[r²SCAN with the coupling to phonons] Ti2Mo2CN3 [P63/mmc], spin-orbit: if heavy: Sommerfeld constant from r2SCAN with any spin-orbit coupling correction included = 8.75 mJ/(mol K²)
[r2SCAN] Ba3LaRuIrO9 [P63mc], at 300 K: 50% quantile of the κ_L-weighted phonon frequency distribution for a 100 nm grain size = 58 cm^-1, 90% quantile of the κ_L-weighted phonon frequency distribution for a 100 nm grain size = 286 cm^-1
[r2SCAN] intermetallic CaYNi2 [Amm2]: Fermi-level DOS projected onto Ca 3d orbitals (per eV per Ca atom) = 0.24, Fermi-level DOS projected onto Y 4d orbitals (per eV per Y atom) = 0.58, Fermi-level DOS projected onto Ni 3d orbitals (per eV per Ni atom) = 0.47
[PBEsol] CrCo4 [I4/m], (110) surface, 3.9 Å film (remark: doubtful): avg. NN distance r_NN = 2.333 Å, slab thickness d between the centres of the outermost atoms = 2.888 Å, minimum nearest-neighbour distance = 2.324 Å
[r2SCAN] PdCr2Se4 (palladium chromium selenide) [Fd-3m]: colour parameter L* = 65, a* coordinate in CIELAB color space = -4, CIE b* = -1, C* value in CIELAB color space = 4
[r²SCAN+U] NiP2O6 (nickel metaphosphate) [C2/c], at 300 K: median heat-carrier speed in the least thermally conductive direction = 2.4 km s⁻¹, median lifetime of heat-carrying phonons along the direction of lowest thermal conductivity = 15 ps
[r²SCAN+rVV10] CsAuBrCl2 [I4/mmm]: CBM effective mass = 0.26 m0
[LDA] MoNbCN [C2/m]: calculated band gap = 0.00 eV
[r²SCAN + SOC] Na2AgInF6 (sodium silver indium fluoride) [R3]: valence-band spin splitting = 21 meV, VB spin-splitting coefficient α = 0.11 eV Å, conduction-electron spin splitting = 0.00 meV
[r2SCAN] Ag2CdSiS4 [I-42m]: centre of the most intense infrared absorption band = 474 cm^-1, absolute infrared intensity of the most intense band = 1307 km/mol, total intensity of the IR-active modes = 2576 km/mol, frequency of the highest polar LO mode = 532 cm^-1
[r²SCAN+rVV10] Rb2Mn3Se4 (rubidium manganese selenide) [Ibam], at 300 K: median mean free path of heat-carrying phonons = 14 nm, median heat-carrier speed = 1.6 km s⁻¹, median τ of heat-carrying phonons = 9.1 ps
[r2SCAN] Zr6VNiO2 (zirconium vanadium nickel oxide) [Amm2]: density ρ = 6.885 g/cc, avg. NN distance r_NN = 2.382 Å, a = 8.788 Å, cell parameter along the b axis = 3.325 Å, cell parameter along the c axis = 11.37 Å, mean interatomic distance between nickel and its 6 nearest neighbouring atoms = 2.688 Å
[r2SCAN] Rb2Pb2Ti2O7 (rubidium lead titanium oxide) [P-3m1]: conduction-band density-of-states effective mass = 1.2 m0, effective density of states for electrons at T = 300 K = 3.1e+19 cm⁻³, splitting between the lowest and second-lowest conduction bands = 0.62 eV, effective mass (holes) = 1.6 m0, hole density-of-states effective mass = 1.4 m0, valence band effective density of states N_v at 300 K = 4.2e+19 cm⁻³
[r²SCAN with HSE06 band edges] CaSi(BO3)2 [R-3], lanthanum-for-calcium substitution: zero-phonon line energy E_ZPL for capture of a hole by the defect with charge 0 = 6.52 eV, Franck–Condon relaxation energy on hole trapping by the 0 charge state = 1.99 eV, mean phonon energy of the q → q + 1 hole-capture transition with q = 0 = 95 meV, lower bound on the Huang–Rhys factor S for hole capture in charge state 0 = 20.9, classical barrier for nonradiative hole capture in charge state 0 = 2.57 eV, E_em (radiative h⁺ capture, initial charge 0) = 4.53 eV
[r²SCAN with HSE06 band edges] crystalline Zr3HfN4 on amorphous Al2O3 with 2 O/nm² between them (remark: a learned potential made the glass; doubtful): Φ_Bp = 4.612 eV
[r²SCAN+DMFT at 600 K with a fixed double counting, paramagnetic] intermetallic Y6Co13Cu5 [R-3m], double counting: fixed, bands: r2scan, kelvin: 600: paramagnetic DMFT band gap = 0.0 eV, largest long-lived local moment along one axis in paramagnetic DMFT = 0.56 μB, largest instantaneous local magnetic moment along one axis from DMFT = 1.48 μB